First-principles data

Cs2PdSe2 (space group Pbam) | HISS | conventional cell volume: 325.3 Å³ | number of atoms in the cell: 10 | volume per atom: 32.53 Å³
RbVF3 (space group Pm-3m) | r2SCAN+U | conventional cell volume: 73.45 Å³ | number of atoms in the cell: 5 | volume per atom: 14.69 Å³
C15H20O4 (space group P2_1) | r2SCAN+rVV10 | conventional cell volume: 660.7 Å³ | number of atoms in the cell: 78
HfSe3 (space group P2_1/m) | r2SCAN+D4 | conventional cell volume (8 atoms): 191.4 Å³
ordered PbZr0.5Hf0.5O3 (space group I4mm) | vdW-DF-cx | conventional cell volume: 286.7 Å³ | number of atoms in the cell: 20
LaY3Ag4Te8 (space group P1) | DFT (PBEsol) | conventional cell volume (Z = 1): 463.5 Å³
Zr3Ti2TaO (space group Fd-3m) | r2SCAN meta-GGA | conventional cell volume (Z = 16): 1953 Å³
Ti5VFe6 (space group Immm) | DFT (PBEsol) | conventional cell volume: 292.3 Å³ | number of atoms in the cell: 24
BaNb2O6 (space group Pmma) | r2SCANh | conventional cell volume: 252.0 Å³ | number of formula units Z: 2
Hf8Sb2As (space group C2/m) | r2SCAN meta-GGA | conventional cell volume (22 atoms): 482.5 Å³ | volume per atom: 21.93 Å³
SiC (space group P-3m1) | r2SCAN meta-GGA | conventional cell volume (16 atoms): 168.0 Å³ | volume per atom: 10.50 Å³
Ta2O5 (space group Cmmm) | SevenNet-0 (machine-learned potential) | conventional cell volume: 198.0 Å³ | number of atoms in the cell: 14 | volume per atom: 14.15 Å³
CdHfN2 (space group I-42d) | MACE-MPA-0+D3(BJ) (machine-learned potential) | conventional cell volume: 247.1 Å³ | number of formula units Z: 4 | volume per atom: 15.45 Å³
LuWO4 (space group P2/c) | HSE06 hybrid DFT | conventional cell volume: 142.4 Å³ | number of atoms in the cell: 12 | volume per atom: 11.87 Å³
ordered Al0.5In1.5SiS (space group C2) | DFT (PBEsol) | conventional cell volume (16 atoms): 405.5 Å³ | volume per atom: 25.34 Å³
ZrCoAs (space group Pnma) | r2SCAN meta-GGA | conventional cell volume: 180.8 Å³ | number of formula units Z: 4
Fr5PaSe5 (space group C2/m) | r2SCAN+rVV10 | conventional cell volume: 917.0 Å³ | number of atoms in the cell: 22
Bi2VSbO6(SeO4)2 (space group P-31c) | r2SCAN+rVV10 | conventional cell volume: 577.2 Å³ | number of atoms in the cell: 40
Sr3Al2Sn2 (space group Immm) | r2SCAN meta-GGA | conventional cell volume (14 atoms): 446.8 Å³
BTaO4 (space group I4_1/amd) | PET-MAD-S 1.6 (machine-learned potential) | conventional cell volume: 212.1 Å³ | number of atoms in the cell: 24
TaVSi (space group P4/nmm) | MS-B86bl | conventional cell volume: 87.13 Å³ | number of formula units Z: 2
TiCoNi2 (space group P4/mmm) | DFT (PBEsol) | conventional cell volume: 44.61 Å³ | number of atoms in the cell: 4 | volume per atom: 11.15 Å³
K2SrSiO4 (space group I-42m) | SOGGA11 | conventional cell volume: 319.4 Å³ | number of formula units Z: 2
Cu6MgO8 (space group Fm-3m) | r2SCAN meta-GGA | conventional cell volume: 729.0 Å³ | number of atoms in the cell: 60